Computed values

compound & symmetry & system & method & remark & result \\
\hline
Na2Mn(CO3)(PO4) & #11 & - & r²SCAN + SOC & - & magnetic anisotropy energy density 0.37 MJ/m³; magnetic anisotropy energy (MAE) 0.35 meV per magnetic atom; μ₀H_a 3.0 T; κ (magnetic hardness) 2.21; upper limit of the energy product 19 kJ/m³; spin-only saturation magnetization μ₀M_s 0.31 T \\
C$_{12}$H$_{11}$AgF$_3$N$_3$O$_3$S$_2$ & P$\bar{1}$ & - & r²SCAN+rVV10 & - & shortest C–H bond length 1.08 angstrom; shortest C–N bond length 1.32 angstrom; shortest C–F bond length 1.34 angstrom; shortest O–S bond length 1.45 angstrom; shortest C–S bond length 1.75 angstrom; shortest Ag–N bond length 2.15 angstrom \\
WFe4Ru & F-43m & - & DFT-r2SCAN & - & shear elastic modulus 93.7 GPa; Young's modulus (Y) 245 GPa; Poisson ratio (ν) 0.31; theoretical density 11.2 g cm⁻³; bulk modulus −V(∂P/∂V) 211 GPa; universal anisotropy index A^U 0.28 \\
La$_5$B$_4$N$_9$ & Pbcm & p-type transport & r²SCAN + SOC & - & thermoelectric power (TEP) at room temperature with doping of 1e+18 per cubic centimetre 601 μV K⁻¹; thermoelectric power (TEP) at room temperature with doping of 1e+19 per cubic centimetre 404 μV K⁻¹; thermoelectric power (TEP) at room temperature with doping of 1e+20 per cubic centimetre 214 μV K⁻¹; thermoelectric power (TEP) at room temperature with doping of 1e+21 per cubic centimetre 70 μV K⁻¹ \\
Ga$_2$In$_5$Ag$_4$ & P$\bar{1}$ & - & DFT-r2SCAN & - & Fermi-level density of states 0.34 per eV per atom \\
spinel MgLu$_2$S$_4$ & - & - & DFT-r2SCAN & - & ε$_{inf}$ 5.03; ionic contribution to the dielectric constant 6.61; refractive index n 2.24; refractive index anisotropy (Δn) 0.000; normal-incidence reflectivity from ε$_∞$ 0.147; electronic polarizability 22.5 Å³ per formula unit \\
VWSiGe$_3$ & C2 & - & DFT-r2SCAN & - & ΔH$_f$ 0.01 eV/atom \\
ZrHf$_2$Ge$_3$ & Pnma & - & DFT-r2SCAN & - & net magnetization 0.00 μB/atom \\
In$_{0.1875}$Al$_{0.25}$Ga$_{0.5625}$P/Al$_{0.125}$Ga$_{0.875}$P heterojunction on Al$_{0.5625}$Ga$_{0.4375}$P(001) & - & - & HSE06 + SOC & - & conduction band offset E$_c$(second layer) − E$_c$(first layer) 0.114 eV; valence band offset E$_v$(first layer) − E$_v$(second layer) 0.000564 eV; calculated E$_g$(first layer) 2.09 eV; calculated E$_g$(second layer) 2.21 eV \\
Ni$_5$Pd$_4$Fe$_4$ & - & (100) surface slab, about 9 Å thick (on the ordered crystal's own axes) & OFR2 & - & density of states within about 0.2 eV of the Fermi energy 0.789 states/eV per atom; spin polarization near E$_F$ -64.54 %; largest local magnetic moment (spin contribution) 3.190 Bohr magnetons \\
AlCo$_2$La$_2$C & Immm & - & DFT-r2SCAN & The state that began with all its spins parallel has lost its moments, and lies 13 meV per spin above this order in r2SCAN, which is far less than parallel spins do in the model. So its spins don't follow the model, and none of these values can be relied on & average on-site plus induced spin moment μ$_s$ per Co 0.46 Bohr magnetons \\
BiSe$_2$ (100) [C2/m]/Ge (100) [Fd$\bar{3}$m] heterojunction & - & - & r²SCAN+rVV10 with HSE06 band edges & - & valence band offset E$_v$(film) − E$_v$(substrate) -0.500 eV; conduction band offset E$_c$(film) − E$_c$(substrate) -0.227 eV \\